Calculated properties

Sr2SnO2S2 (space group C2/m) by r²SCAN+D3(BJ)-ATM -> average electronic part of the relative permittivity 4.688, mean long-wavelength refractive index 2.165